DFT results

compound	space group	case	functional	remark	result
Al2 Cu2 Zr1	P4/nmm, No. 129	-	DFT (r2SCAN)	-	unscreened plasma energy of free electrons 4.84 eV; least unscreened plasma energy over polarisations 4.44 eV; lowest plasmon 15.52 eV; sunlight absorbed by an opaque piece 45 %; daylight through a 10 nm film 30 %; width of hyperbolic range 0.00 eV
I3 Ir1 Te6	R-3c, No. 167	-	r²SCAN+rVV10	-	highest phonon frequency 179 cm-1; highest longitudinal phonon frequency at gamma 179 cm-1; mean phonon frequency 104 cm-1; Debye temperature of the mean phonon frequency 200 K; widest phonon gap 0 cm-1; zero point energy 19.4 meV/atom
Ga1 H4 Rb1	F-43m, No. 216	-	DFT (r2SCAN)	-	static permittivity 5
LaRuGa3	Pm-3m	-	DFT (r2SCAN)	-	mean Bader basin volume (La) 25.5 Å³; mean Bader basin volume (Ru) 20.7 Å³; mean Bader basin volume (Ga) 19.9 Å³
Cs5 F3 H2	C2/m, No. 12	-	r²SCAN+rVV10	-	energy of formation -1.8 eV per atom
Bi1 Br6 Cs1 Hg1	P312, No. 149	-	r²SCAN+rVV10	-	distance to the next valence band 0.00 eV
Np1 O4 Zn1	Cmmm, No. 65	-	DFT (r2SCAN)	-	hole mass (along b) 19 m_e; hole mass (along c) 29 m_e; hole mass (along a) 46 m_e
Mg1 Pt6 Sb1	Fm-3m, No. 225	-	DFT (r2SCAN)	-	shear modulus 61.8 GPa; Young's modulus 169 GPa; Poisson ratio 0.37; density 17.3 g/cm³; hydrostatic bulk modulus 212 GPa; universal anisotropy index 0.32
Ni1 Pt4 Zn3	I4/mmm, No. 139	-	DFT (r2SCAN)	-	sizes of spin moments (with spin-orbit coupling, Ni) 0.98 μB
Al1 B4 N5	R3m, No. 160	-	PET-OMAD-S (machine-learned potential)	-	lowest optical phonon at the zone centre (negative if imaginary) 167.9 cm⁻¹; mean lattice thermal conductivity at 300 K 165.3 W/(m K); lattice thermal conductivity across the c axis at 300 K 218.4 W/(m K); mean lattice thermal conductivity at 300 K with a single isotope of each element 196.5 W/(m K)
O9 P3 Pr1	C2221, No. 20	-	hybrid DFT (HSE06)	-	electronic permittivity 2.57; refractive index 1.60; birefringence 0.052; reflectance below the gap 0.054; electronic polarisability 14.6 Å³ per formula unit
spinel ZnGa2O4	-	silicon at the gallium position	DD-RSH-CAM	further charges may be stable	transition level above valence band (+1/0) 5.81 eV; transition level below conduction band (+1/0) 0.03 eV
natisite-type Na2TiGeO5	-	hole carriers	HSE06 with spin–orbit coupling	-	Seebeck coefficient at 600 K (doping 1e+18 per cm³) 739 μV/K; Seebeck coefficient at 600 K (doping 1e+19 per cm³) 540 μV/K; Seebeck coefficient at 600 K (doping 1e+20 per cm³) 342 μV/K; Seebeck coefficient at 600 K (doping 1e+21 per cm³) 146 μV/K
olivine-type Mg2SiS4	Pnma, No. 62	silicon antisite on the sulfur site, on the 8d position, fractional coordinates 0.17, 0.52, 0.25	r²SCAN with HSE06 band edges	further charges may be stable	transition level above valence band (+4/+2) 0.60 eV; transition level below conduction band (+4/+2) 3.43 eV; transition level above valence band (+2/+1) 1.52 eV; transition level below conduction band (+2/+1) 2.51 eV; transition level above valence band (+1/0) 2.04 eV; transition level below conduction band (+1/0) 1.99 eV
ZnInCrSe4	Imma	at 600 K	DFT (r2SCAN)	-	lattice thermal conductivity within one 100 nm grain (a) 1.6 W/(m K); lattice thermal conductivity within one 100 nm grain (b) 1.4 W/(m K); lattice thermal conductivity within one 100 nm grain (c) 1.4 W/(m K)
MnAl2TiO6	R3	at 300 K	r²SCAN+U	-	cubic forces at classical thermal displacements percent of harmonic 13; four phonon percent of heat carrying phonons scattering 4; tunnelling percent of conductivity 5